Simulation summary

compound & space group & theory & result \\
\hline
K3Pb2NpTe6 & C2/m & r2SCAN+rVV10 & energy above the convex hull 35 meV per atom; E$_{coh}$ per atom 3.36 eV atom⁻¹; DOS(E$_F$) 0.39 per eV per atom; bare electronic specific heat coefficient γ 11.2 mJ/(mol K²); mass density 5.79 g/cc; ΔE$_f$ with SOC -0.915 eV atom⁻¹ \\
SrLa$_7$ intermetallic & Fm$\bar{3}$m & r²SCAN & energy above the convex hull 77 meV per atom; E$_{coh}$ per atom 3.59 eV atom⁻¹; DOS(E$_F$) 1.33 per eV per atom; bare electronic specific heat coefficient γ 25.20 mJ/(mol K²); mass density 5.67 g/cc \\
Ca$_2$Ir$_4$ZnGa$_3$ intermetallic & P$\bar{4}$m2 & r²SCAN & energy above the convex hull 24 meV per atom; E$_{coh}$ per atom 4.85 eV atom⁻¹; DOS(E$_F$) 0.36 per eV per atom; bare electronic specific heat coefficient γ 8.4 mJ/(mol K²); mass density 10.34 g/cc; ΔE$_f$ with SOC -0.565 eV atom⁻¹ \\
GeTaS$_3$ & Pnma & r2SCAN+rVV10 & energy above the convex hull 96 meV per atom; E$_{coh}$ per atom 5.08 eV atom⁻¹; DOS(E$_F$) 0.31 per eV per atom; bare electronic specific heat coefficient γ 3.65 mJ/(mol K²); mass density 5.05 g/cc; ΔE$_f$ with SOC -0.750 eV atom⁻¹ \\
yttrium palladium platinum germanide Y$_2$Pd$_3$PtGe$_4$ & P$\bar{4}$m2 & r²SCAN & energy above the convex hull 47 meV per atom; E$_{coh}$ per atom 5.00 eV atom⁻¹; DOS(E$_F$) 0.50 per eV per atom; bare electronic specific heat coefficient γ 11.8 mJ/(mol K²); mass density 8.90 g/cc; ΔE$_f$ with SOC -0.821 eV atom⁻¹ \\
La2Pt4GaGe3 & P-4m2 & r²SCAN & energy above the convex hull 0.0 meV per atom; E$_{coh}$ per atom 5.56 eV atom⁻¹; DOS(E$_F$) 0.50 per eV per atom; bare electronic specific heat coefficient γ 11.7 mJ/(mol K²); mass density 11.49 g/cc; ΔE$_f$ with SOC -1.039 eV atom⁻¹ \\
TaNbMnFe intermetallic & F$\bar{4}$3m & r²SCAN & energy above the convex hull 87 meV per atom; E$_{coh}$ per atom 5.57 eV atom⁻¹; DOS(E$_F$) 0.55 per eV per atom; bare electronic specific heat coefficient γ 5.24 mJ/(mol K²); mass density 11.18 g/cc; ΔE$_f$ with SOC -0.008 eV atom⁻¹ \\
AuInCrTe3 & Cmcm & r2SCAN+rVV10 & energy above the convex hull 79 meV per atom; E$_{coh}$ per atom 3.24 eV atom⁻¹; DOS(E$_F$) 0.37 per eV per atom; bare electronic specific heat coefficient γ 5.22 mJ/(mol K²); mass density 7.92 g/cc; ΔE$_f$ with SOC -0.281 eV atom⁻¹ \\
V$_3$GeC & Cmcm & r²SCAN & energy above the convex hull 0.0 meV per atom; E$_{coh}$ per atom 5.64 eV atom⁻¹; DOS(E$_F$) 0.55 per eV per atom; bare electronic specific heat coefficient γ 6.50 mJ/(mol K²); mass density 6.63 g/cc \\
Ta2FePd & P4/mmm & r²SCAN & energy above the convex hull 120 meV per atom; E$_{coh}$ per atom 6.28 eV atom⁻¹; DOS(E$_F$) 0.58 per eV per atom; bare electronic specific heat coefficient γ 5.48 mJ/(mol K²); mass density 14.25 g/cc; ΔE$_f$ with SOC -0.116 eV atom⁻¹ \\
platinum tin silicide Pt$_2$SnSi$_2$ & P6$_3$/mmc & r²SCAN & energy above the convex hull 0.0 meV per atom; E$_{coh}$ per atom 5.37 eV atom⁻¹; DOS(E$_F$) 0.27 per eV per atom; bare electronic specific heat coefficient γ 3.15 mJ/(mol K²); mass density 10.64 g/cc; ΔE$_f$ with SOC -0.564 eV atom⁻¹ \\
Ca$_3$AuIn$_2$ intermetallic & P4/mmm & r²SCAN & energy above the convex hull 27 meV per atom; E$_{coh}$ per atom 3.06 eV atom⁻¹; DOS(E$_F$) 0.55 per eV per atom; bare electronic specific heat coefficient γ 7.80 mJ/(mol K²); mass density 5.69 g/cc; ΔE$_f$ with SOC -0.653 eV atom⁻¹ \\
La2Pd3PtGe4 & P-4m2 & r²SCAN & energy above the convex hull 27 meV per atom; E$_{coh}$ per atom 5.05 eV atom⁻¹; DOS(E$_F$) 0.56 per eV per atom; bare electronic specific heat coefficient γ 13.1 mJ/(mol K²); mass density 9.23 g/cc; ΔE$_f$ with SOC -0.906 eV atom⁻¹ \\
calcium palladium germanide Ca$_3$Pd$_4$Ge$_4$ & I$\bar{4}$3m & r²SCAN & energy above the convex hull 105 meV per atom; E$_{coh}$ per atom 4.17 eV atom⁻¹; DOS(E$_F$) 0.47 per eV per atom; bare electronic specific heat coefficient γ 12.1 mJ/(mol K²); mass density 6.10 g/cc \\
Y$_2$PdAg intermetallic & Fm$\bar{3}$m & r²SCAN & energy above the convex hull 31 meV per atom; E$_{coh}$ per atom 4.39 eV atom⁻¹; DOS(E$_F$) 0.70 per eV per atom; bare electronic specific heat coefficient γ 6.56 mJ/(mol K²); mass density 7.22 g/cc \\
C15 Laves phase Ru$_2$Gd & Fd$\bar{3}$m & r²SCAN & energy above the convex hull 0.0 meV per atom; E$_{coh}$ per atom 5.79 eV atom⁻¹; DOS(E$_F$) 0.98 per eV per atom; bare electronic specific heat coefficient γ 6.93 mJ/(mol K²); mass density 10.96 g/cc \\
Ce₂USe₄ & I-42d & r2SCAN+rVV10 & energy above the convex hull 3 meV per atom; E$_{coh}$ per atom 5.63 eV atom⁻¹; DOS(E$_F$) 0.68 per eV per atom; bare electronic specific heat coefficient γ 11.13 mJ/(mol K²); mass density 7.79 g/cc; ΔE$_f$ with SOC -1.972 eV atom⁻¹ \\
SrPdBi intermetallic & Pnma & r2SCAN+rVV10 & energy above the convex hull 0.0 meV per atom; E$_{coh}$ per atom 3.81 eV atom⁻¹; DOS(E$_F$) 0.56 per eV per atom; bare electronic specific heat coefficient γ 3.96 mJ/(mol K²); mass density 8.59 g/cc; ΔE$_f$ with SOC -0.813 eV atom⁻¹ \\
titanium tantalum boride TiTa$_2$B$_2$ & P4/mbm & r²SCAN & energy above the convex hull 2 meV per atom; E$_{coh}$ per atom 7.33 eV atom⁻¹; DOS(E$_F$) 0.58 per eV per atom; bare electronic specific heat coefficient γ 6.80 mJ/(mol K²); mass density 11.79 g/cc; ΔE$_f$ with SOC -0.733 eV atom⁻¹ \\
ordered Mg$_{0.5}$Zn$_{2.5}$Ga & Immm & r²SCAN & energy above the convex hull 80 meV per atom; E$_{coh}$ per atom 1.83 eV atom⁻¹; DOS(E$_F$) 0.26 per eV per atom; bare electronic specific heat coefficient γ 2.48 mJ/(mol K²); mass density 6.10 g/cc \\
titanium indium bismuth nitride Ti$_4$InBiN$_2$ & P$\bar{6}$m2 & r²SCAN & energy above the convex hull 110 meV per atom; E$_{coh}$ per atom 5.18 eV atom⁻¹; DOS(E$_F$) 0.61 per eV per atom; bare electronic specific heat coefficient γ 11.44 mJ/(mol K²); mass density 7.52 g/cc; ΔE$_f$ with SOC -1.044 eV atom⁻¹ \\
nickel zinc germanide Ni$_2$Zn$_2$Ge & P$\bar{3}$m1 & r²SCAN & energy above the convex hull 17 meV per atom; E$_{coh}$ per atom 3.45 eV atom⁻¹; DOS(E$_F$) 0.41 per eV per atom; bare electronic specific heat coefficient γ 4.85 mJ/(mol K²); mass density 7.92 g/cc \\
SrCa$_2$Mg$_2$ intermetallic & P4/mbm & r²SCAN & energy above the convex hull 68 meV per atom; DOS(E$_F$) 0.86 per eV per atom; bare electronic specific heat coefficient γ 10.10 mJ/(mol K²); mass density 2.04 g/cc \\
Am$_2$OI$_3$ & C2/m & r2SCAN+rVV10 & energy above the convex hull 86 meV per atom; E$_{coh}$ per atom 4.10 eV atom⁻¹; DOS(E$_F$) 0.71 per eV per atom; bare electronic specific heat coefficient γ 10.08 mJ/(mol K²); mass density 7.61 g/cc; ΔE$_f$ with SOC -2.014 eV atom⁻¹ \\